Calculations on Nb6AlGa (space group Pm-3) with r²SCAN yield a unit cell volume of 138.0 Å³, a number of formula units Z of 1 and a volume per atom of 17.26 Å³.